Calculated properties

When HfO₃Sn [P2₁/m] is calculated with r2SCAN, the orientationally averaged effective hole mass (harmonic average) is 1.081 m_0, the isotropic shear modulus μ (Hill approximation) is 58.88 GPa, the VRH-averaged elastic modulus E is 146.1 GPa, the Poisson's ratio (Voigt–Reuss–Hill average) is 0.241 and the longitudinal wave velocity of the polycrystalline aggregate is 4.639 km/s.